Within r2SCAN meta-GGA, tetragonal CMo₂N₂Nb (I4mm, No. 107) is found to have a unit-cell volume of 129.6 Å³, a number of atoms in the cell of 12 and a volume per atom of 10.80 Å³. hexagonal AlHfTi (P6₃/mmc, No. 194) was studied in DFT-LDA, where its unit cell volume equals 104.0 Å³ and its number of atoms in the cell equals 6. Within r2SCAN+D4, rhombohedral AuClCsRb (R3m, No. 160) is found to have a unit cell volume (hexagonal axes, Z = 3) of 497.8 Å³. Pd3Au3Ag3In5Sn (R3) was studied in HISS, where its conventional cell volume (hexagonal axes, 45 atoms) equals 898.0 Å³. Within HSE06+D3(BJ), triclinic AuGaTe₂ (P1, No. 1) is found to have a cell volume (Z = 2) of 215.5 Å³. Within r2SCAN+rVV10, InGaO2 (R32) is found to have a unit-cell volume (hexagonal axes, 24 atoms) of 349.4 Å³ and a volume per atom of 14.56 Å³. Within r2SCAN meta-GGA, monoclinic Cu₂P₄Zn₃Zr (P2/m, No. 10) is found to have a cell volume V (Z = 2) of 334.6 Å³ and a volume per atom of 16.73 Å³. cubic HfSeTe (F4̄3m, No. 216) was studied in DFT (PBEsol), where its conventional cell volume (Z = 16) equals 1319 Å³.